Computed values

Compound & Space group & Case & Functional & Remark & Result \\
\hline
Fe3CrV4O16 & C2 & - & r²SCAN+U & - & conduction-band effective mass 9.90 m_0 \\
Tl2MgNp3O12 & P-1 & 237Np Mössbauer spectroscopy & DFT-r2SCAN & - & mean IS (vs. NpAl2) -72 mm/s \\
CsRb3H4 & I4/mmm & - & r²SCAN+rVV10 & - & m_e* in the ab plane 0.50 m_0; electron effective mass along c 0.49 m_0 \\
Cu8Ga2Al & C2/m & - & DFT-r2SCAN & - & high-frequency edge of the phonon DOS 305 cm-1; first moment of the normalized phonon density of states 168 cm-1; θ_D (from mean phonon frequency) 321 K; maximum phonon gap 40 cm-1; vibrational zero-point energy 31.2 meV/atom; constant-volume specific heat capacity at 298 K 0.383 J/g·K \\
CuPS3 & P4_2/mnm & - & r²SCAN+SOC & The undoped crystal's own electrons and holes change the coefficient by 10 μV/K or more up to 10¹⁸ per cm³ at 900 K, and the second set's often at heavier doping and lower temperature too. Those values hang on the gap, and on giving electrons and holes the same relaxation time. r2SCAN usually makes a gap too narrow & Seebeck coefficient at zero doping and T = 900 K 181 μV K⁻¹ \\
Y3Ru2Sn7 & Cmmm & - & DFT-r2SCAN & - & Fermi-level density of states g(E_F) in the presence of SOC 0.55 per eV per atom \\
V4C2AsS & P-6m2 & - & DFT-r2SCAN & - & net magnetization 0.00 μB/atom \\
Ta2PtSe2S4 & C2/m & - & r²SCAN+rVV10 & metallic, and in good metals electrons carry most of the heat & bulk/shear modulus ratio 1.83; longitudinal speed of sound 3.21 km/s; v_t 1.81 km/s; average acoustic velocity 2.01 km/s; T_D 218 K; minimum lattice thermal conductivity κ_min 0.50 W m-1 K-1 \\
smithsonite (ZnCO3) & R-3c & - & DFT-HSE06 & - & calculated minimum direct band gap 6.82 eV; calculated band gap in the presence of spin-orbit coupling 5.83 eV \\
TlPuSn2Br8 & P2/m & - & r²SCAN+rVV10 shifted to the HSE06 gap & - & calculated blueshift of the absorption onset from the bandgap 0.80 eV; direct-transition absorption onset at α = 10 × 10⁴ cm⁻¹ 4.44 eV; direct contribution to the absorption coefficient at 589 nm 0.00 per μm; ideal solar cell efficiency η (thickness L = 0.5 μm, direct absorption) 2.9 % \\
Cs3CeU2Te6 & C2/m & - & r²SCAN+rVV10 & - & conduction-band effective mass 0.89 m_0 \\
V2Co12P7 & P-6 & - & DFT-r2SCAN & - & n(V 3d) per atom summed over filled states 4.0; occupied V 3d band centre relative to E_F -1.61 eV; n(Co 3d) per atom summed over filled states 7.9; occupied Co 3d band centre relative to E_F -2.45 eV; n(P 3p) per atom summed over filled states 3.8; occupied P 3p band centre relative to E_F -5.75 eV \\